Simulation summary

When MgZrPd2Ga2 [P-3m1] is calculated with r2SCAN, the Im ε_inter at ħω = 3 eV is 11 and the Im ε_inter at ħω = 5 eV is 7.6.